DFT results

Compound  Symmetry  Case  Functional  Result
YIrP2  I-4m2  on the lattice of YNiP2  TM  electronic density of states near the Fermi level (within about 0.2 eV) 0.455 states/eV per atom; ⟨v_F⟩ 4.614 10⁵ m/s
Nb6CuAsP  P-6  +2.4% biaxial strain in the (0001) plane  DFT (LDA)  electronic density of states near the Fermi level (within about 0.2 eV) 0.901 states/eV per atom
Hf5Si  R32  -  DFT (LDA)  electronic density of states near the Fermi level (within about 0.2 eV) 0.715 states/eV per atom
Nb2MoNi  P4/mmm  (110) surface, 4.5 Å film  DFT-r2SCAN  electronic density of states near the Fermi level (within about 0.2 eV) 0.737 states/eV per atom